Al2Se5 (aluminum selenide) (space group #87) / r2SCAN+D4 / cell volume V (14 atoms) 342.3 Å³ / volume per atom 24.45 Å³
Dy9Co2As4 (dysprosium cobalt arsenide) (space group #127) / DFT (PBE) / cell volume V 697.8 Å³ / number of formula units Z 2
LaIr2O6 (lanthanum iridium oxide) (space group #162) / DFT (r2SCAN) / cell volume V 123.4 Å³ / number of atoms in the cell 9 / volume per atom 13.71 Å³
C5Si7 (space group #156) / DFT (PBEsol) / cell volume V (12 atoms) 140.5 Å³
Hf2TiVO8 (hafnium titanium vanadium oxide) (space group #8) / CHGNet 0.3.0+D3(BJ) (machine-learned potential) / cell volume V (24 atoms) 316.6 Å³
Sc2GaTe (space group Cmcm) / DFT (PBEsol) / cell volume V 347.4 Å³ / number of atoms in the cell 16
CsLaMgBr6 (cesium lanthanum magnesium bromide) (space group #163) / r2SCAN+rVV10 / cell volume V 722.5 Å³ / number of formula units Z 2 / volume per atom 40.14 Å³
zircon-type YbVO4 / PBE+D3 / cell volume V (24 atoms) 313.9 Å³ / volume per atom 13.08 Å³
SrCaIr2In8 intermetallic (space group #25) / vdW-DF2 / cell volume V 323.7 Å³ / number of formula units Z 1
La2GaAl intermetallic (space group #160) / r2SCAN+D3(BJ) / cell volume V (hexagonal axes) 307.7 Å³ / number of atoms in the cell 12
Rb2RuBr6 (rubidium ruthenium bromide) (space group #225) / r2SCAN+rVV10 / cell volume V 1104 Å³ / number of atoms in the cell 36
Sc6NiRu5 intermetallic (space group #71) / DFT (r2SCAN) / cell volume V (Z = 2) 387.8 Å³